With r2SCAN+rVV10, we obtain for Pt2SeS3 [C2/m] a bulk modulus B0 of 44 GPa.
With r2SCAN, we obtain for Pt2 Y3 Zn1 [P4/mmm] a bulk modulus B0 of 96 GPa.
Calculations on TaV5Pd4 [Cmmm] with PET-MAD-S 1.6 (machine-learned potential) yield a bulk modulus B0 of 168 GPa.
Calculations on Ag1 Al1 O8 S2 [C2/m] with r2SCAN yield a bulk modulus B0 of 55 GPa.
Calculations on spessartine garnet Mn3Al2Si3O12 with LAK yield a bulk modulus B0 of 178 GPa. Experimentally, it has a bulk modulus of 172.3 GPa (spessartine, from measured single-crystal elastic constants).
With r2SCAN+U, we obtain for double perovskite La2FeCrO6 [P2_1/c] a bulk modulus B0 of 180 GPa.
With SevenNet-0 (machine-learned potential), we obtain for KLiCdSe2 [C2/m] a bulk modulus B0 of 23 GPa.
With r2SCAN, we obtain for Co3 Ni2 [P4/mmm] a bulk modulus B0 of 219 GPa.
With LDA, we obtain for Ag3 C6 Li2 Na1 [R32] a bulk modulus B0 of 45 GPa.
With r2SCAN, we obtain for Hg2 S1 Sn1 Te2 [P3m1] a bulk modulus B0 of 34 GPa.
Calculations on PdAu6Al [I4/mmm] with PET-OMat-S (machine-learned potential) yield a bulk modulus B0 of 133 GPa.
Calculations on Pd5SnSe [P4/mmm] with r2SCAN yield a bulk modulus B0 of 141 GPa.
With r2SCAN, we obtain for In4AlN5 [C2221] a bulk modulus B0 of 152 GPa.
Calculations on La1 Na1 P4 S12 Sn2 [P1] with r2SCAN yield a bulk modulus B0 of 24 GPa.
With r2SCAN+rVV10, we obtain for wurtzite AlSb a bulk modulus B0 of 57 GPa. As measured, AlSb (F-43m) has a bulk modulus of 58.17 GPa.
With r2SCAN, we obtain for Fe2 Rh3 Zn1 [P4/mmm] a bulk modulus B0 of 210 GPa.
With r2SCAN, we obtain for antifluorite K2O a bulk modulus B0 of 32 GPa.
Calculations on Al1 Sc1 Y1 Zn1 [F-43m] with HISS yield a bulk modulus B0 of 74 GPa.
Calculations on C8H5N5 [P-1] with r2SCAN+rVV10 yield a bulk modulus B0 of 13 GPa.
With r2SCAN, we obtain for Ba4 O9 Sb2 [P6_3/m] a bulk modulus B0 of 80 GPa.
With r2SCAN+rVV10, we obtain for Bi1 O2 Y2 [I4/mmm] a bulk modulus B0 of 79 GPa.
Calculations on Ba1 Br1 H1 O1 [Pnma] with r2SCAN yield a bulk modulus B0 of 25 GPa.
With r2SCAN, we obtain for Ag1 Pt5 Si1 [P4/mmm] a bulk modulus B0 of 218 GPa.
With r2SCAN, we obtain for Ag2 As1 Mg2 O6 [C2/m] a bulk modulus B0 of 87 GPa.
Calculations on Ho1 Rh1 Sn1 [P-62m] with r2SCAN yield a bulk modulus B0 of 119 GPa.
Calculations on B1 Fe2 Ni1 [I-4] with r2SCAN yield a bulk modulus B0 of 216 GPa.
Calculations on Cr7 Pb1 [I4/mmm] with r2SCAN (remark: doubtful: it relaxed to a cell whose proportions differ from the given one's by over 8%) yield a bulk modulus B0 of 89 GPa.
With r2SCAN, we obtain for Ca1 O4 Sc2 [Fd-3m] a bulk modulus B0 of 145 GPa.
Calculations on Au6 Sn1 Zn8 [R-3] with r2SCAN yield a bulk modulus B0 of 104 GPa.
With r2SCAN, we obtain for Al1 Cr1 Ru1 Ti1 [F-43m] a bulk modulus B0 of 178 GPa.
Calculations on Nd1 P1 S1 [Pnma] with r2SCAN yield a bulk modulus B0 of 80 GPa.
With r2SCAN+rVV10, we obtain for NaZn2GaTe4 [I-42m] a bulk modulus B0 of 41 GPa.